First-principles data

With r²SCAN+rVV10 with HSE06 band edges, we obtain for Al vacancy in Al2SbAs (P-4m2) (remark: further charges may be stable) a free-to-bound emission linewidth at 300 K (electron capture in charge state 0) of 0.28 eV. With r²SCAN with HSE06 band edges, we obtain for Li at the Mg position in SrMgP3O2N5 (No. 14) (remark: further charges may be stable) a free-to-bound emission linewidth at 300 K (electron capture in charge state 0) of 0.68 eV. Calculations on Si on Hf's site in SrHfSi3O9 (P-6c2) with r²SCAN with HSE06 band edges yield a free-to-bound emission linewidth at 300 K (electron capture in charge state +1) of 0.86 eV. Calculations on Ru at the Ba position in tetragonal BaTiO3 with DD-RSH-CAM (remark: further charges may be stable; By its imaginary polar vibration the perfect crystal would distort at 0 K, and these numbers are for the undistorted form) yield an emission bandwidth at 300 K for hole capture by a center of charge 0 of 0.66 eV. With r²SCAN+rVV10 with HSE06 band edges, we obtain for Co at the Zn position in ordered ZnTe0.75Se0.25 (No. 215) an emission bandwidth at 300 K for hole capture by a center of charge -1 of 0.21 eV. With r²SCAN with HSE06 band edges, we obtain for N at the O position in SrLaInO4 (strontium lanthanum indium oxide) (No. 29) (Wyckoff site 4a, x = 0.03, y = 0.95, z = 0.69) (remark: further charges may be stable) a free-to-bound emission linewidth at 300 K (electron capture in charge state 0) of 0.60 eV. With DFT-HSE06, we obtain for Al on Sn's site in TiSn3O8 (Immm) (site 2b at 0 0.5 0.5) a free-to-bound emission linewidth at 300 K (electron capture in charge state 0) of 0.74 eV. With r²SCAN with HSE06 band edges, we obtain for a N-site vacancy in YWN3 (yttrium tungsten nitride) (No. 15) (crystallographic site 8f, atomic coordinates (0.13, 0.24, 0.15)) (remark: further charges may be stable) a free-to-bound emission linewidth at 300 K (electron capture in charge state +2) of 0.41 eV. Calculations on O at the As position in CdGeAsP (No. 9) with r²SCAN with HSE06 band edges (remark: further charges may be stable) yield an emission bandwidth at 300 K for hole capture by a center of charge -1 of 0.27 eV. With r²SCAN with HSE06 band edges, we obtain for La at the Al position in α-Al2O3 a free-to-bound emission linewidth at 300 K (electron capture in charge state +1) of 0.89 eV. With r²SCAN with HSE06 band edges, we obtain for vanadium at the Mg position in Mg3SeS2 (No. 71) (4i Wyckoff site with reduced coordinates (0, 0, 0.33)) a free-to-bound emission linewidth at 300 K (electron capture in charge state +1) of 0.40 eV. With r²SCAN with HSE06 band edges, we obtain for interstitial Al in monoclinic AlNbO4 (C2/m) (remark: further charges may be stable) an emission bandwidth at 300 K for hole capture by a center of charge +1 of 0.72 eV. With r²SCAN with HSE06 band edges, we obtain for Li at the Sr position in ordered Sr0.75Ca0.25HfO3 (No. 6) (Wyckoff site 1a, x = 0.48, y = 0, z = 0.51) a free-to-bound emission linewidth at 300 K (electron capture in charge state 0) of 0.64 eV. Calculations on Mg at the Ga position in α-Ga2O3 (No. 167) with DD-RSH-CAM yield a free-to-bound emission linewidth at 300 K (electron capture in charge state 0) of 0.79 eV. With r²SCAN with HSE06 band edges, we obtain for a S self-interstitial in α-YSF (remark: further charges may be stable) a free-to-bound emission linewidth at 300 K (electron capture in charge state +1) of 0.41 eV. With r²SCAN with HSE06 band edges, we obtain for an O-site vacancy in Ca4P6O19 (No. 2) (2i Wyckoff site with reduced coordinates (0.18, 0.97, 0.44)) (remark: further charges may be stable) a free-to-bound emission linewidth at 300 K (electron capture in charge state +1) of 0.96 eV. With r²SCAN+rVV10 with HSE06 band edges, we obtain for Ag vacancy in K2AgAs3Se6 (P21/c) (remark: further charges may be stable) a free-to-bound emission linewidth at 300 K (electron capture in charge state 0) of 0.40 eV. Calculations on Li at the Sr position in beta-Sr2SiO4 (reduced coordinates (0.31, 0.16, 0.08), position 4e) with DD-RSH-CAM (remark: further charges may be stable) yield a free-to-bound emission linewidth at 300 K (electron capture in charge state 0) of 0.86 eV. With r²SCAN+rVV10 with HSE06 band edges, we obtain for Zr at the Y position in Rb2YScTe4 (rubidium yttrium scandium telluride) (No. 10) an emission bandwidth at 300 K for hole capture by a center of charge 0 of 0.28 eV. Calculations on a Sn antisite on the Ba site in Ba3SnTeS4 (No. 63) (Wyckoff site 4c, atomic coordinates 0, 0.05, 0.25) with r²SCAN+rVV10 with HSE06 band edges (remark: further charges may be stable; From another starting structure this defect rearranged the whole cell, so a lower form exists, its energies are upper limits, and its levels may be wrong) yield a free-to-bound emission linewidth at 300 K (electron capture in charge state +1) of 0.42 eV. With r²SCAN with HSE06 band edges, we obtain for N at the S position in Mg6SeS5 (No. 12) (at (x, y, z) = (0, 0.33, 0), Wyckoff 4g) a free-to-bound emission linewidth at 300 K (electron capture in charge state 0) of 0.55 eV. With r²SCAN+rVV10 with HSE06 band edges, we obtain for Zr at the Y position in Y2TeSe2 (No. 71) (remark: further charges may be stable) an emission bandwidth at 300 K for hole capture by a center of charge 0 of 0.30 eV.